Computed values

compound, symmetry, system, method, remark, result
SnGaTi4, P-6m2, -0.5% (0001) biaxial strain, r²SCAN, -, mean atomic volume 17.0 Å³/atom
LiBa2GaS4, P21/m, -, r2SCAN+rVV10 shifted to the HSE06 gap, -, lowest photon energy with direct absorption coefficient α_dir ≥ 1 μm⁻¹ 3.99 eV; calculated absorption edge offset above E_g 0.93 eV; lowest photon energy with direct absorption coefficient α_dir ≥ 10 μm⁻¹ 4.50 eV; optical absorption coefficient for vertical transitions at a wavelength of 589 nm 0.00 per μm; ideal PCE at 0.5 μm absorber thickness (direct transitions only) 0.1 %
Pt2Pd13, P-1, -, r²SCAN, -, n(Pd 4d) per atom summed over filled states 9.2; E_F-referenced center of mass of the occupied Pd 4d partial DOS -2.64 eV; n(Pt 5d) per atom summed over filled states 8.9; E_F-referenced center of mass of the occupied Pt 5d partial DOS -3.09 eV
NiCoHf4As2, Pm, -, r²SCAN, -, calculated bandgap energy 0.00 eV
wurtzite GaN, P63mc, pair made of substitutional phosphorus on the nitrogen site and substitutional sulfur on the nitrogen site (P(N)–S(N)), HSE, shallow levels aren't counted, stable charge state for all Fermi levels in the gap 1 e
HfSc2, C2/m, -, r²SCAN, -, volume scaling exponent of the magnetic moment -0.25; bulk modulus 70.9 GPa
CuCa2BaF8, P-1, -, r2SCAN shifted to the HSE06 gap, -, lowest photon energy with direct absorption coefficient α_dir ≥ 1 μm⁻¹ 5.56 eV; calculated absorption edge offset above E_g 0.06 eV; lowest photon energy with direct absorption coefficient α_dir ≥ 10 μm⁻¹ 7.48 eV; optical absorption coefficient for vertical transitions at a wavelength of 589 nm 0.00 per μm; ideal PCE at 0.5 μm absorber thickness (direct transitions only) 0.0 %
film of rhombohedral TeO3(01-12) on rhombohedral GaGeTe(0001), -, -, r2SCAN+rVV10, -, work of separation per unit area 0.79 J m-2; shortest interfacial contact distance 1.96 angstrom; interface dipole barrier 3.84 eV
SiH3I, P21/c, -, r2SCAN+rVV10, -, main component V_zz of the EFG tensor at Si 8.25 ×10²¹ V/m²; asymmetry parameter η of the Si EFG tensor 0.02; main component V_zz of the EFG tensor at I 64.9 ×10²¹ V/m²; asymmetry parameter η of the I EFG tensor 0.10; I quadrupolar coupling constant C_Q (absolute value) 1080 MHz; frequency of the uppermost I NQR line 323 MHz
Tl3Bi2ScTe6, C2/m, -, HSE, -, calculated bandgap energy 1.01 eV
1T-HfSe2, -, uniaxial strain ∥ [11-20]: -1.6%, r2SCAN+D3(BJ), -, average Poisson strain 0.291 %
SrHf4As6O24, R-3, -, r²SCAN, -, bulk modulus 47.2 GPa